DFT (PBEsol) gives Pd<sub>4</sub>AuIn in C2/m a unit-cell volume of 187.8 Å³, a number of formula units Z of 2 and a volume per atom of 15.65 Å³. PET-OMat-S (machine-learned potential) predicts that Ba<sub>2</sub>Sb in I4/mmm has a conventional cell volume of 532.4 Å³, a number of formula units Z of 4 and a volume per atom of 44.37 Å³. DFT (r2SCAN) gives MnBi in P4/nmm a unit-cell volume (4 atoms) of 118.6 Å³. MACE-MPA-0 (machine-learned potential) predicts that MnCoSi in Pnma has a unit-cell volume (Z = 4) of 143.5 Å³. DFT (r2SCAN) predicts that KClF<sub>6</sub> in R-3m has a conventional cell volume (hexagonal axes) of 355.4 Å³, a number of atoms in the cell of 24 and a volume per atom of 14.81 Å³. DFT (PBEsol) predicts that BaCdO2 in R-3m has a cell volume V (hexagonal axes) of 195.8 Å³ and a number of atoms in the cell of 12. DFT (PBEsol) gives Rb<sub>4</sub>TiPtBr<sub>12</sub> in P-3m1 a conventional cell volume (18 atoms) of 577.1 Å³. r²SCAN+U gives ScV<sub>2</sub>O<sub>6</sub> in Cm a volume of the conventional unit cell of 202.0 Å³ and a number of atoms in the cell of 18. DFT (r2SCAN) predicts that Sr<sub>5</sub>TeS<sub>4</sub> in R-3m has a unit cell volume (hexagonal axes, 30 atoms) of 882.6 Å³ and a volume per atom of 29.42 Å³. HSEsol gives ZrPtSn in F-43m a unit cell volume (12 atoms) of 251.4 Å³. DFT (r2SCAN) predicts that LiAlS<sub>2</sub> in I-42d has a cell volume (16 atoms) of 318.1 Å³. DFT (r2SCAN) gives Rh<sub>3</sub>Te<sub>2</sub> in P2<sub>1</sub>/m a unit cell volume of 200.8 Å³, a number of atoms in the cell of 10 and a volume per atom of 20.08 Å³. AM05 predicts that TaW<sub>3</sub> in P4/mmm has a volume of the unit cell (Z = 1) of 64.51 Å³. PET-MAD-S 1.6+D3(BJ) (machine-learned potential) gives SrCa2NP in P4/mmm a cell volume (5 atoms) of 109.8 Å³. BLYP predicts that cubic GaMo<sub>4</sub>S<sub>8</sub> has a unit cell volume (52 atoms) of 1010 Å³. EAM (force field) predicts that Ta<sub>2</sub>WCo<sub>9</sub> in R3m has a conventional cell volume (hexagonal axes, Z = 3) of 440.0 Å³ and a volume per atom of 12.22 Å³. rVV10 predicts that WRe<sub>2</sub>S<sub>5</sub>Te in Cm has a volume of the conventional unit cell (18 atoms) of 361.3 Å³. DFT (r2SCAN) gives ZrNiPt<sub>2</sub> in Cmcm a cell volume of 487.4 Å³, a number of formula units Z of 8 and a volume per atom of 15.23 Å³. DFT (PBE) gives ZrTaC2 in R-3m a cell volume (hexagonal axes) of 144.2 Å³, a number of formula units Z of 3 and a volume per atom of 12.01 Å³. PBE+D3(BJ) predicts that TiPb<sub>2</sub>S<sub>6</sub> in P-3m1 has a unit cell volume of 197.3 Å³, a number of atoms in the cell of 9 and a volume per atom of 21.93 Å³. DFT (r2SCAN) gives zinc-blende SiGe a volume of the unit cell of 170.3 Å³ and a number of atoms in the cell of 8. DFT (r2SCAN) predicts that Ca2VO3 in Immm has a conventional cell volume of 147.0 Å³, a number of formula units Z of 2 and a volume per atom of 12.25 Å³. r²SCAN+U+rVV10 gives CoSbPO6 in P312 a unit cell volume of 90.63 Å³ and a number of atoms in the cell of 9. DFT (PBE) predicts that NaLu<sub>3</sub>O<sub>4</sub>I<sub>2</sub> in Cmcm has a unit-cell volume (Z = 4) of 839.2 Å³.